Simulation summary

Calculations on YLa3S4 in Cmmm with DFT-r2SCAN yield a ΔE_hull of 11 meV atom⁻¹, an atomisation energy per atom of 5.85 eV atom⁻¹, a density of states at the Fermi level of 0.54 per eV per atom, a bare linear specific-heat coefficient γ_b of 10.16 mJ/(mol K²) and a theoretical density of 5.39 g/cm³.